DFT results

Q: What does DFT-r2SCAN give for a Ta3Ag2(110) slab (space group I4/mmm, tetragonal) (9.5 Å thin film)?
A: The E_vac − EF is 4.63 eV.